Computed values

DFT-r2SCAN run on amorphous SiO2/HfO2 with a mixed-oxide dipole layer (50% Ho, 50% Tc) (remark: a learned potential made the glass) finished: added thickness = 4.18 Å, energy per cation from its crystalline oxide = -0.198 eV
DFT-r2SCAN run on NaTlSr2Cl6 (R3) finished: r2SCAN gap without the coupling = 4.75 eV